DFT results

Compound; Symmetry; System; Functional; Result
Sc2PdPt3Si4; No. 115; -; r2SCAN; maximum ρλ over the transport axes 15.5 ×10⁻¹⁶ Ω m²
La2Co; No. 2; -; r2SCAN; Co local moment 0.43 Bohr magnetons
FeAl2O4; I41/amd; -; r2SCAN+U; "iron 3d occupation number per atom 6.2; normalized first moment of the occupied Fe 3d projected density of states about the VBM -3.52 eV; aluminum 3p occupation number per atom 0.7; normalized first moment of the occupied Al 3p projected density of states about the VBM -5.92 eV; oxygen 2p occupation number per atom 5.2; normalized first moment of the occupied O 2p projected density of states about the VBM -4.95 eV"
AcBrClF; No. 160; -; HSE06; calculated monolayer band gap 6.10 eV
Sc4MgAu5; No. 123; -; r2SCAN; bulk modulus B0 107 GPa
InGaSeS; No. 164; -; r2SCAN+rVV10; "average on-site force constant of In 154 N/m; average on-site force constant of Ga 140 N/m; average on-site force constant of Se 123 N/m; average on-site force constant of S 133 N/m"
vanadium(IV) sulfide (VS2); No. 186; -; r2SCAN+rVV10; "average net Bader charge per V atom 1.51 e; average net Bader charge per S atom -0.76 e"
LaPdSn3; No. 107; -; r2SCAN; mean atomic volume 25.7 Å^3/atom
K3BrF2; Immm; -; r2SCAN+rVV10; "shortest K–F bond length 2.53 Å; shortest K–Br bond length 3.36 Å"
Pr3RuI3; No. 11; -; r2SCAN+rVV10; "C11 41.6 GPa; C12 19.1 GPa; C13 12.8 GPa; C22 56.9 GPa; C23 11.5 GPa; C33 56.8 GPa"
Zr2PtS6; No. 164; uniaxially strained by +3% along [1-100]; MN15; calculated VBM–CBM gap 2.81 eV
Hf2Cu3Ga; No. 69; -; r2SCAN; "smallest copper–copper separation d_min 2.42 Å; shortest Cu–Ga bond length 2.43 Å; shortest Hf–Cu bond length 2.84 Å; shortest Hf–Ga bond length 2.87 Å"
BaTa2O3(PO4)2; No. 166; -; r2SCAN; electron effective mass 0.98 m_e
ordered Mg0.25Cd0.75Se; No. 215; aluminum substitutional on magnesium (Al_Mg), in the growth regime where the defect forms most readily; r2SCAN+rVV10 with HSE06 band edges; "E_form at the VBM (q = +1) -1.62 eV; E_form at the VBM (q = 0) 0.39 eV"
La5Sc4Ag4; I4/m; -; r2SCAN; calculated VBM–CBM gap 0.00 eV
antimonous sulfate (Sb2(SO4)3); No. 14; -; r2SCAN + SOC; "spin splitting ΔEVB 0.00 meV; VB spin-splitting coefficient α 0.00 eV Å; spin splitting of the conduction band 0.00 meV; conduction-band spin-splitting coefficient α 0.00 eV Å"